{"formula": "NaLi3Th2Se6", "sg": "C2/m", "xc": "r2SCAN", "Th quadrupolar coupling magnitude [MHz]": 724, "highest-frequency Th NQR line [MHz]": 210}
{"formula": "TiN (100) deposited on RbTbS2 (10-14)", "xc": "r²SCAN+rVV10 with HSE06 band edges", "remark": "this method failed a lab check: a barrier's change between two metals on one substrate; 4f levels left out", "n-type SBH [eV]": 0.505, "p-type SBH [eV]": 2.62}
{"formula": "In4Ag15Sb", "sg": "P4/mmm", "xc": "r2SCAN", "average Bader volume of Ag [Å³]": 18.3, "average Bader volume of In [Å³]": 18.4, "average Bader volume of Sb [Å³]": 23.0}
{"formula": "IrScSi", "sg": "Pnma", "xc": "r²SCAN + SOC", "remark": "The undoped crystal's own electrons and holes change the coefficient by 10 μV/K or more up to 10²¹ per cm³ at 300 K, up to 10²¹ at 600 K and up to 10²¹ at 900 K, and the second set's often at heavier doping and lower temperature too. Those values, of which some even have their sign reversed, hang on the overlap, and on giving electrons and holes the same relaxation time. HSE06 gives these bands no gap", "intrinsic thermopower at 300 K with a scattering rate proportional to the density of states [μV/K]": 1, "intrinsic thermopower at 600 K with a scattering rate proportional to the density of states [μV/K]": -3, "intrinsic thermopower at 900 K with a scattering rate proportional to the density of states [μV/K]": -8}